At the HSE06+SOC level, electrons in the conduction band of orthorhombic zirconium tin sulfide ZrSnS₃ (space group No. 62) shows a thermoelectric power at 900 K and a carrier density of 1e+18 cm⁻³ of -699 μV/K, a thermoelectric power at 900 K and a carrier density of 1e+19 cm⁻³ of -501 μV/K, a thermoelectric power at 900 K and a carrier density of 1e+20 cm⁻³ of -304 μV/K and a thermoelectric power at 900 K and a carrier density of 1e+21 cm⁻³ of -120 μV/K. At the DFT-r2SCAN level, a neutral Hf vacancy in HfTiO4 (space group P-1) (Hf-rich) shows an energy of formation of 15.28 eV. At the r²SCAN+rVV10 level, monoclinic neodymium ytterbium sulfide NdYb₃S₆ (space group No. 11) (evaluated at temperature T = 600 K) shows a frequency at which the normalised accumulated lattice thermal conductivity for 100 nm crystallites reaches 50% of 52 cm⁻¹ and a frequency at which the normalised accumulated lattice thermal conductivity for 100 nm crystallites reaches 90% of 102 cm⁻¹. According to DFT-r2SCAN, tetragonal strontium platinum gold antimonide Sr₂Pt₃AuSb₄ (space group No. 115) has a shortest Pt–Sb distance of 2.63 Å, a shortest Au–Sb distance of 2.76 Å and a shortest Sr–Pt distance of 3.51 Å. At the r²SCAN+U level, monoclinic TiAsO₄ (space group No. 8) shows a shortest As–O distance of 1.66 Å and a shortest Ti–O distance of 1.78 Å. At the r²SCAN+U+rVV10 level, KVBr3 (space group P63/mmc) shows an electron occupation of the 3p subshell per potassium atom of 6.0, a band center ε_3p − E_VBM of occupied K states of -13.90 eV, an electron occupation of the 3d subshell per vanadium atom of 3.7, a band center ε_3d − E_VBM of occupied V states of -0.93 eV, an electron occupation of the 4p subshell per bromine atom of 5.6 and a band center ε_4p − E_VBM of occupied Br states of -3.00 eV. According to r²SCAN+rVV10, a-Sn₀.₆₅Zn₀.₃₅O₁.₆₅ (remark: a learned potential made the glass) has a harmonic cV at 100 K of 0.174 J/g·K, a harmonic cV at 150 K of 0.256 J/g·K, a harmonic cV at 200 K of 0.319 J/g·K, a harmonic cV at 250 K of 0.367 J/g·K, a harmonic cV at 300 K of 0.401 J/g·K and a harmonic cV at 400 K of 0.445 J/g·K. According to DFT-HSE06, orthorhombic rubidium barium tantalum sulfide RbBaTaS₄ (space group No. 62) has a calculated Eg^dir of 3.39 eV, a calculated band-gap energy (incl. SOC) of 3.36 eV and a calculated direct gap Eg,dir with spin-orbit coupling included of 3.39 eV.